Task: estimate the PBEsol result for WTlCl6 (F-43m).
Answer: cell volume 898.7 Å³ and number of atoms in the cell 32

Q: What does PET-OMat-S (machine-learned potential) give for trigonal In4 N1 Sb3 (#156)?
A: The unit cell volume (8 atoms) is 249.9 Å³.

Task: estimate the PET-MAD-S 1.6 (machine-learned potential) result for monoclinic Mo3 P2 Ru3 (#6).
Answer: conventional cell volume (Z = 1) 114.1 Å³

Task: estimate the PBEsol result for CrTaO4 (I41md).
Answer: unit cell volume 258.2 Å³ and number of atoms in the cell 24